C₁₅H₁₅ClN₄O₄ in #2; r²SCAN+rVV10 shifted to the HSE06 gap; principal refractive index at 589 nm (52° from b): 1.57; real part of the refractive index at 589 nm with the electric field 31° off the a axis: 1.97; index of refraction at 589 nm for light polarized 32° from the c-axis: 4.02
Ba6Cu3N5 in P42mc; r²SCAN shifted to the HSE06 gap; refractive index for 589 nm light polarised normal to the c axis: 3.24; index of refraction for c-polarized light (589 nm): 3.41
C12H10CrO3S in P21; r²SCAN+rVV10 shifted to the HSE06 gap; index of refraction at 589 nm for light polarized 15° from the c-axis: 1.91; refractive index n_b at 589 nm: 1.93; real part of the refractive index at 589 nm with the electric field 17° off the a axis: 2.00
AsCl₅ in #59; r²SCAN+rVV10 shifted to the HSE06 gap; index of refraction for a-polarized light (589 nm): 1.88; refractive index n_b at 589 nm: 2.01; index of refraction for c-polarized light (589 nm): 1.91
C20H14Br4N6O6 in P-1; r²SCAN+rVV10 shifted to the HSE06 gap; index of refraction at 589 nm for light polarized 64° from the c-axis: 1.60; index of refraction at 589 nm for light polarized 26° from the c-axis: 1.95; principal refractive index at 589 nm (27° from b): 2.10